Pb₃Se₂I₂ [C2/m]
functional: r2SCAN+rVV10
average electron effective mass: 0.34 mₑ

Tl₃KF₆ [I4/m]
functional: r2SCAN
average electron effective mass: 1.10 mₑ

Al₃Ga₄InAs₈ [R3m]
functional: r2SCAN
average electron effective mass: 0.07 mₑ

FeCs₃S₃ [Cmce]
functional: r2SCAN+rVV10
average electron effective mass: 37.00 mₑ

C₁₀H₈FeN₄O₂ [P1̄]
functional: r2SCAN+rVV10
average electron effective mass: 8.90 mₑ

tolovkite (IrSbS) [P2₁3]
functional: r2SCAN
average electron effective mass: 1.60 mₑ

W₂Cr₃Mn₃O₁₆ [P1]
functional: r2SCAN+U
average electron effective mass: 7.70 mₑ

AgLaPbSe₃ [P2₁/m]
functional: PBEsol
average electron effective mass: 0.54 mₑ